r2SCAN predicts that LaPd2Au (P4/mmm) has an unscreened Drude plasma energy of 3.87 eV, a first (lowest) plasmon energy of 9.24 eV, a solar absorptivity of the opaque material of 47 %, a luminous transmittance of a 10 nm thick film of 32 %, an energy width ΔE of the hyperbolic window of 0.00 eV and a mean ε2 over 800–2500 nm (interband only, no Drude term) of 28.

r2SCAN gives Ba6Au3N2 (I4/mmm, #139) an unscreened Drude plasma energy of 2.19 eV, an unscreened plasma energy (minimum over polarisation directions) of 1.70 eV, a first (lowest) plasmon energy of 7.21 eV, a solar absorptivity of the opaque material of 60 %, a luminous transmittance of a 10 nm thick film of 59 % and an energy width ΔE of the hyperbolic window of 0.00 eV.

r2SCAN gives Au3AlSn (C2/m) an unscreened Drude plasma energy of 5.56 eV, an unscreened plasma energy (minimum over polarisation directions) of 4.80 eV, a first (lowest) plasmon energy of 10.60 eV, a plasmonic figure of merit −ε′/ε″ at 633 nm of 1.0, a solar absorptivity of the opaque material of 25 % and a luminous transmittance of a 10 nm thick film of 25 %.

r2SCAN predicts that Ti2NbGe6 (C222, #21) has an unscreened Drude plasma energy of 4.18 eV, an unscreened plasma energy (minimum over polarisation directions) of 4.00 eV, a first (lowest) plasmon energy of 18.63 eV, a solar absorptivity of the opaque material of 43 %, a luminous transmittance of a 10 nm thick film of 16 % and an energy width ΔE of the hyperbolic window of 0.00 eV.

r2SCAN predicts that Ag5SeF4 (I4/m, #87) has an unscreened Drude plasma energy of 1.90 eV, an unscreened plasma energy (minimum over polarisation directions) of 1.32 eV, a first (lowest) plasmon energy of 1.11 eV, an energy width of the transparent range above the plasmon of 0.09 eV, a solar absorptivity of the opaque material of 77 % and a luminous transmittance of a 10 nm thick film of 80 %.

r2SCAN predicts that Mg2In (P-1, #2) has an unscreened Drude plasma energy of 7.60 eV, an unscreened plasma energy (minimum over polarisation directions) of 7.46 eV, a first (lowest) plasmon energy of 11.41 eV, a plasmonic figure of merit −ε′/ε″ at 633 nm of 1.8, a solar absorptivity of the opaque material of 15 % and a luminous transmittance of a 10 nm thick film of 16 %.

r2SCAN gives Y4Ru3Pd (P4/mmm, #123) an unscreened Drude plasma energy of 5.27 eV, an unscreened plasma energy (minimum over polarisation directions) of 5.20 eV, a first (lowest) plasmon energy of 11.31 eV, a plasmonic figure of merit −ε′/ε″ at 633 nm of 0.23, a solar absorptivity of the opaque material of 41 % and a luminous transmittance of a 10 nm thick film of 35 %.

r2SCAN gives Ca2Al5 (C2/m, #12) an unscreened Drude plasma energy of 4.39 eV, an unscreened plasma energy (minimum over polarisation directions) of 3.40 eV, a first (lowest) plasmon energy of 13.02 eV, a plasmonic figure of merit −ε′/ε″ at 633 nm of 0.10, a solar absorptivity of the opaque material of 37 % and a luminous transmittance of a 10 nm thick film of 16 %.

r2SCAN predicts that Ca3Ag8In (R3m, #160) has an unscreened Drude plasma energy of 3.91 eV, an unscreened plasma energy (minimum over polarisation directions) of 3.61 eV, a first (lowest) plasmon energy of 9.15 eV, a plasmonic figure of merit −ε′/ε″ at 633 nm of 1.3, a solar absorptivity of the opaque material of 26 % and a luminous transmittance of a 10 nm thick film of 40 %.

r2SCAN gives Sr2PdAgIn4 (Amm2, #38) an unscreened Drude plasma energy of 4.24 eV, an unscreened plasma energy (minimum over polarisation directions) of 3.95 eV, a first (lowest) plasmon energy of 11.06 eV, a plasmonic figure of merit −ε′/ε″ at 633 nm of 0.06, a solar absorptivity of the opaque material of 39 % and a luminous transmittance of a 10 nm thick film of 24 %.

r2SCAN predicts that NiCuZn2 (Cmmm) has an unscreened Drude plasma energy of 7.26 eV, an unscreened plasma energy (minimum over polarisation directions) of 5.73 eV, a first (lowest) plasmon energy of 12.60 eV, a plasmonic figure of merit −ε′/ε″ at 633 nm of 0.51, a solar absorptivity of the opaque material of 31 % and a luminous transmittance of a 10 nm thick film of 31 %.

r2SCAN predicts that Hf2NbZn (P4/mmm) has an unscreened Drude plasma energy of 4.30 eV, an unscreened plasma energy (minimum over polarisation directions) of 3.96 eV, a first (lowest) plasmon energy of 6.89 eV, a plasmonic figure of merit −ε′/ε″ at 633 nm of 0.06, a solar absorptivity of the opaque material of 39 % and a luminous transmittance of a 10 nm thick film of 21 %.

r2SCAN predicts that LaCo2PN (Cmcm) has an unscreened Drude plasma energy of 2.47 eV, an unscreened plasma energy (minimum over polarisation directions) of 1.88 eV, a first (lowest) plasmon energy of 15.23 eV, a solar absorptivity of the opaque material of 50 %, a luminous transmittance of a 10 nm thick film of 37 % and an energy width ΔE of the hyperbolic window of 0.00 eV.

r2SCAN gives Pd3PtAg2 (P21/m, #11) an unscreened Drude plasma energy of 4.72 eV, an unscreened plasma energy (minimum over polarisation directions) of 3.70 eV, a first (lowest) plasmon energy of 22.50 eV, a plasmonic figure of merit −ε′/ε″ at 633 nm of 0.61, a solar absorptivity of the opaque material of 31 % and a luminous transmittance of a 10 nm thick film of 26 %.

r2SCAN gives Hf4S (P2/c, #13) an unscreened Drude plasma energy of 2.62 eV, an unscreened plasma energy (minimum over polarisation directions) of 2.38 eV, a first (lowest) plasmon energy of 17.04 eV, a solar absorptivity of the opaque material of 47 %, a luminous transmittance of a 10 nm thick film of 20 % and an energy width ΔE of the hyperbolic window of 0.00 eV.

r2SCAN gives Lu3Pt4 (R-3, #148) an unscreened Drude plasma energy of 3.23 eV, an unscreened plasma energy (minimum over polarisation directions) of 3.17 eV, a first (lowest) plasmon energy of 13.76 eV, a plasmonic figure of merit −ε′/ε″ at 633 nm of 0.12, a solar absorptivity of the opaque material of 40 % and a luminous transmittance of a 10 nm thick film of 25 %.